formula, space group, method, remark, result
GaSb2P3, I-4m2, PBE, -, cell volume V 311.1 Å³; number of atoms in the cell 12
TiTaRu2, P4/mmm, PET-OMat-S (machine-learned potential), -, cell volume V 61.06 Å³; number of atoms in the cell 4; volume per atom 15.26 Å³
Tl2NiBr5, I4mm, MS1, -, cell volume V 541.2 Å³; number of atoms in the cell 16
MgGa2, C2/c, PBEsol, -, cell volume V (12 atoms) 219.6 Å³
ZrTaNi2Si4, P4mm, PBEsol, -, cell volume V 113.1 Å³; number of atoms in the cell 8
U3Si, Pm-3m, MACE-MPA-0 (machine-learned potential), -, cell volume V (Z = 1) 76.01 Å³
Bi7O5F11, C2, HSE06, it relaxed far from the starting structure, cell volume V 698.7 Å³; number of formula units Z 2
SrSn2Sb2, R-3m, PET-OMat-S (machine-learned potential), -, "cell volume V (hexagonal axes, 15 atoms) 590.6 Å³; volume per atom 39.37 Å³"
InGaPAs, R3m, PBEsol, -, "cell volume V (hexagonal axes, 12 atoms) 288.6 Å³"
ScPd2Ga4, R-3m, PET-OMAD-S (machine-learned potential), -, cell volume V (hexagonal axes) 344.0 Å³; number of formula units Z 3; volume per atom 16.38 Å³
K3SmAs2S8, C2/c, MS2, -, cell volume V 1585 Å³; number of formula units Z 4; volume per atom 28.31 Å³
Mn, Im-3m, PBE, not the ground state, cell volume V (2 atoms) 21.87 Å³
CsKLi2ZrS4, P2, r²SCAN, -, cell volume V 251.4 Å³; number of atoms in the cell 9
TiO(NO3)2, P21/m, r2SCAN+U+rVV10, -, cell volume V 240.6 Å³; number of atoms in the cell 20
InGa2PAs2, Cm, PBEsol, -, cell volume V (Z = 2) 281.8 Å³
CaPd3B, P4mm, rev-vdW-DF2, -, cell volume V (5 atoms) 78.68 Å³
Th2S3-type Ti2O3, -, GFN1-xTB (tight binding), -, cell volume V (Z = 4) 177.2 Å³; volume per atom 8.859 Å³
NaCl, -, r²SCAN, -, cell volume V (8 atoms) 176.0 Å³
AlCo2Ni, P4/mmm, HISS, doubtful: it relaxed to a cell whose proportions differ from the given one's by over 8%, cell volume V 46.29 Å³; number of atoms in the cell 4
SiGe, Pmna, GFN1-xTB (tight binding), -, cell volume V 184.4 Å³; number of formula units Z 4
CdZn2O3, Cm, PET-OMAD-S (machine-learned potential), -, cell volume V 314.4 Å³; number of atoms in the cell 24; volume per atom 13.10 Å³
orthorhombic LaGaO3, Pnma, r²SCAN, -, cell volume V 237.2 Å³; number of formula units Z 4; volume per atom 11.86 Å³
α-HfNI, -, r2SCAN+D3, -, cell volume V (Z = 2) 143.0 Å³
Ca4Pd4LiZn, C2/m, r²SCAN, -, cell volume V (Z = 2) 427.9 Å³; volume per atom 21.39 Å³
Tl2TiI4Br2, C2/m, r2SCAN+rVV10, -, cell volume V 620.6 Å³; number of formula units Z 2
Fr2AgCoF6, Immm, r2SCAN+U, -, cell volume V 353.2 Å³; number of atoms in the cell 20; volume per atom 17.66 Å³
Ge2TeBr2, R-3m, vdW-DF-cx, -, cell volume V (hexagonal axes) 421.5 Å³; number of formula units Z 3; volume per atom 28.10 Å³
Y5CoPd4, P4/mmm, PBEsol, -, cell volume V (Z = 1) 202.4 Å³
AgIn4As3, P-3m1, r2SCAN+rVV10, -, cell volume V 211.3 Å³; number of atoms in the cell 8
TaRh2Al3, P4/mmm, PBEsol, -, cell volume V (6 atoms) 85.14 Å³; volume per atom 14.19 Å³
Co3PdPt4, Cmmm, r²SCAN, -, cell volume V (Z = 2) 222.9 Å³
TaWMoC3, P3m1, r²SCAN, -, cell volume V 63.72 Å³; number of formula units Z 1